First-principles data

At the r2SCAN level, MoPt4 (I4/m, #87) shows a cell volume of 151.9 Å³ and a number of formula units Z of 2.
At the r2SCAN level, NiSnSb2 (Immm, #71) shows a conventional cell volume (32 atoms) of 764.2 Å³.
According to SevenNet-0 (machine-learned potential), Ni3Al5 (Cmmm, #65) has a unit cell volume (16 atoms) of 207.2 Å³.
According to r2SCAN, CaF2-type cobalt disilicide has a volume of the unit cell of 150.1 Å³, a number of atoms in the cell of 12 and a volume per atom of 12.51 Å³.
According to r2SCAN+rVV10, Cs4P3 (Cmcm, #63) has a unit-cell volume (28 atoms) of 1022 Å³.
According to PBEsol, Ti2SiCrC4 (P3m1, #156) has a volume of the unit cell of 186.4 Å³ and a number of formula units Z of 2.
At the PBE level, PdNi5 (C2/m, #12) shows a volume of the conventional unit cell of 140.9 Å³ and a number of atoms in the cell of 12.
At the PBEsol level, CsRbZn2P2 (P-3m1) shows a conventional cell volume of 158.4 Å³ and a number of atoms in the cell of 6.
At the r2SCAN level, Al2AsP (P-4m2, #115) shows a conventional cell volume of 86.72 Å³ and a number of formula units Z of 1.
According to r2SCAN+rVV10, La2Zn5Sn (Cmcm, #63) has a volume of the conventional unit cell (32 atoms) of 680.3 Å³ and a volume per atom of 21.26 Å³.
At the BEEF-vdW level, TiPt7 (I4/mmm, #139) shows a unit-cell volume (16 atoms) of 252.1 Å³.
According to r2SCAN+rVV10, Ho3O4Cl (Cmcm, #63) has a unit cell volume of 524.5 Å³ and a number of formula units Z of 4.
According to SevenNet-l3i5 (machine-learned potential), LaYTa2O8 (P2, #3) has a unit cell volume of 160.8 Å³, a number of atoms in the cell of 12 and a volume per atom of 13.40 Å³.
According to r2SCAN+rVV10, sodium bismuth sulfide (P41212, #92) has a cell volume V (Z = 4) of 374.9 Å³.
At the r2SCAN+rVV10 level, Ca3Cu2Be2As4 (P-3m1, #164) shows a cell volume V (Z = 1) of 207.5 Å³ and a volume per atom of 18.86 Å³.
At the r2SCAN level, Ti4SnC3 (P63/mmc, #194) shows a cell volume (Z = 2) of 199.7 Å³.
According to Tersoff (force field), germanium (C2/m, #12) has a cell volume V (16 atoms) of 383.4 Å³.
According to PBEsol, ZrGeSi2O8 (Pm, #6) has a unit-cell volume of 113.0 Å³ and a number of atoms in the cell of 12.
At the PET-OMat-S (machine-learned potential) level, TaMoN2 (P63/mmc, #194) shows a unit-cell volume (8 atoms) of 83.98 Å³.
According to r2SCAN, GaAl3As2P2 (Pm, #6) has a cell volume of 172.7 Å³ and a number of atoms in the cell of 8.
According to r2SCAN, Mg2GeO4 (P4122) has a unit-cell volume (Z = 4) of 288.4 Å³ and a volume per atom of 10.30 Å³.
According to PBEsol, Ca2CdSbBi (Cmc21, #36) has a cell volume (20 atoms) of 585.1 Å³.
According to PET-MAD-S 1.6 (machine-learned potential), Hf3TiO8 (Pmm2, #25) has a unit cell volume (12 atoms) of 130.7 Å³.
At the PBEsol level, MgZn3C4N8 (R-3m) shows a conventional cell volume (hexagonal axes) of 507.4 Å³, a number of atoms in the cell of 48 and a volume per atom of 10.57 Å³.